First-principles data

PBE predicts that L10 MnNi has a volume of the unit cell of 24.89 Å³ and a number of atoms in the cell of 2.

MACE-MPA-0 (machine-learned potential) predicts that AsGa$_{2}$In$_{2}$Sb$_{3}$ (space group R3m, No. 160) has a unit-cell volume (hexagonal axes) of 752.4 Å³ and a number of formula units Z of 3.

PET-OMAD-S (machine-learned potential) predicts that Cd$_{2}$S$_{2}$Se$_{2}$Ti (space group Fmm2, No. 42) has a volume of the conventional unit cell (28 atoms) of 736.7 Å³.

r2SCAN predicts that BaC$_{12}$O$_{6}$Ti$_{15}$ (space group C2/m, No. 12) has a unit cell volume (Z = 2) of 794.2 Å³.

r²SCAN+rVV10 predicts that Au$_{2}$BrCl (space group Pmma, No. 51) has a conventional cell volume of 209.8 Å³ and a number of formula units Z of 2.

PBEsol predicts that Ge$_{2}$Pb$_{3}$Si (space group P3m1, No. 156) has a volume of the conventional unit cell (6 atoms) of 185.8 Å³.

r2SCAN predicts that scheelite-type CaMoO4 (space group I41/a) has a unit cell volume (Z = 4) of 310.9 Å³ and a volume per atom of 12.95 Å³.

PBEsol predicts that In2GaSc3N6 (space group Cm) has a unit cell volume (24 atoms) of 336.0 Å³ and a volume per atom of 14.00 Å³.